Mg3ZnAg2 in P4/mmm
functional: r2SCAN+SOC
formation enthalpy: -0.17 eV/atom